First-principles data

| Formula | Space group | Case | Theory | Computed surface band gap [eV] |
|---|---|---|---|---|
| YAg(CO3)2 | C2/c | (11-1) surface, ending in YCO2 over O | r²SCAN | 3.38 |
| monoclinic W₃Ba₂O₁₀(001) slab | C2/m, #12 | a half layer of O termination above WO₂ | r2SCAN+U | 1.11 |
| monoclinic AuBaSbTe₃(001) slab | P2₁/m, #11 | Te termination above Sb, Te and Ba | r2SCAN+rVV10 | 0.47 |
| orthorhombic MnCu₂SiS₄(120) slab | Pmn2₁, #31 | CuS termination above MnS and S | r²SCAN | 1.66 |
| Ca5CoO6 | C2/m | (10-1) surface, ending in Ca5CoO6 over Ca5CoO6 | r2SCAN+U | 3.10 |
| monoclinic Gd₃CI₃(100) slab | P2₁/m, #11 | 2 I termination above Gd | r2SCAN+rVV10 | 0.20 |
| Tl6SCl4 | P4/mnc | (100) surface, ending in Tl (out of TlCl2) over 2 Cl (out of TlCl2) and Tl | r2SCAN+rVV10 | 1.77 |
| orthorhombic ZnHgTe₂(010) slab | Pmc2₁, #26 | Te termination above Zn | r2SCAN+rVV10 | 0.55 |
| orthorhombic GeO(120) slab | Pca2₁, #29 | Ge termination above O | r2SCAN+rVV10 | 1.76 |
| monoclinic Y₃LaS₆(001) slab | P2₁/m, #11 | S termination above YS | r²SCAN | 1.42 |
| cubic TaGaF₆(110) slab | Fm3̄m, #225 | 2 F termination above GaTaF₂ | r²SCAN | 3.95 |
| orthorhombic Sn₂Sr₅P₆(100) slab | Pbam, #55 | a half layer of Sr termination above P | r2SCAN+rVV10 | 0.65 |